First-principles data

At the PBEsol level, tetragonal diplatinum silicide shows a net magnetic moment of 0.00 μB per atom. At the PBE level, Sr3SnS (Pnma) shows a net magnetic moment of 0.00 μB per atom. According to r2SCAN, Zr6RuSb2 (I4/mmm, #139) has a net magnetic moment of 0.00 μB per atom. At the PBE level, ThTiB4 (Cmmm) shows a net magnetic moment of 0.00 μB per atom. At the HSE06 level, PbLa2S4 (I-42d) shows a net magnetic moment of 0.00 μB per atom. At the r2SCAN level, BaEu2PtO5 (P4/mbm, #127) shows a net magnetic moment of 1.33 μB per atom. According to r2SCAN, CuCdPd2O4 (P4_2/mmc, #131) has a net magnetic moment of 0.08 μB per atom. According to PBE, GdY3S6 (R3, #146) has a net magnetic moment of 0.70 μB per atom. According to r2SCAN, NbMoSi4 (P6422) has a net magnetic moment of 0.00 μB per atom. At the r2SCAN level, BaAu2Al2 (I4/mmm, #139) shows a net magnetic moment of 0.00 μB per atom. At the r2SCAN level, ScNbB4 (Immm, #71) shows a net magnetic moment of 0.00 μB per atom. At the r²SCAN+rVV10 level, LiSr2MnH6 (P-3m1) shows a net magnetic moment of 0.00 μB per atom. According to PBEsol, Mn3Fe3Sb2P (P-6, #174) (remark: doubtful: it relaxed to a cell whose proportions differ from the given one's by over 8%) has a net magnetic moment of 1.35 μB per atom. According to PBE, Mn2Ni2Pt3Au (Pmmm) has a net magnetic moment of 1.19 μB per atom. At the r2SCAN level, VCo5Pt2 (Pmmm, #47) shows a net magnetic moment of 1.19 μB per atom. At the r2SCAN level, PdGaAl (Pnma) shows a net magnetic moment of 0.00 μB per atom. According to r²SCAN+D4, BiGa4AsTe4 (P3m1, #156) has a net magnetic moment of 0.00 μB per atom. According to r²SCAN+rVV10, Ca2AuSb (Cmcm) has a net magnetic moment of 0.00 μB per atom. According to r²SCAN+rVV10, chalcopyrite zinc tin antimonide has a net magnetic moment of 0.00 μB per atom. At the HSE06 level, lanthanum tungsten nitride (Pna2_1, #33) shows a net magnetic moment of 0.00 μB per atom. According to r2SCAN, Pt3V2Se8 (Pbam) has a net magnetic moment of 0.00 μB per atom. At the r2SCAN level, LiSrPo3 (Cmcm, #63) shows a net magnetic moment of 0.00 μB per atom. According to r²SCAN+rVV10, KCa2ScO4 (Cmmm) has a net magnetic moment of 0.00 μB per atom. At the r2SCAN level, Li3Ag4F5 (P-3m1) shows a net magnetic moment of 0.00 μB per atom. At the r²SCAN+rVV10 level, CsBe2H3Cl2 (P321, #150) shows a net magnetic moment of 0.00 μB per atom. At the r2SCAN level, LuPdZn (P-62m, #189) shows a net magnetic moment of 0.00 μB per atom. At the r²SCAN+rVV10 level, Cs2TlSbI6 (C2/m, #12) shows a net magnetic moment of 0.00 μB per atom. At the r2SCAN level, sodium sulfide (P4_2/mmc, #131) shows a net magnetic moment of 0.00 μB per atom. According to r2SCAN, Fe5Co3 (Cmmm, #65) has a net magnetic moment of 2.39 μB per atom. At the r²SCAN+D4 level, bismuth antimonide (Cmc2_1, #36) shows a net magnetic moment of 0.00 μB per atom. At the PBEsol level, molybdenum mononitride (Pnma, #62) shows a net magnetic moment of 0.00 μB per atom. According to HSEsol, Cs2SbBr6Cl (Fm-3m, #225) has a net magnetic moment of 0.00 μB per atom.